DFT results

| Formula | Space group | Method | Remark | Result |
|---|---|---|---|---|
| HgCaK$_2$F$_6$ | R3, rhombohedral | r2SCAN | - | total spin moment 0.00 μB per formula unit |
| Mn4NiC2As | P-6m2 | HSE06 | another spin order may be lower | net magnetic moment 14.14 μB per formula unit |
| cesium tetrafluoromanganate(II) | I4/mmm, tetragonal | r²SCAN+U | - | total magnetic moment per formula unit 0.00 μB |
| FeCuCl$_6$ | R3, rhombohedral | r²SCAN+U | - | total spin moment 0.00 μB per formula unit |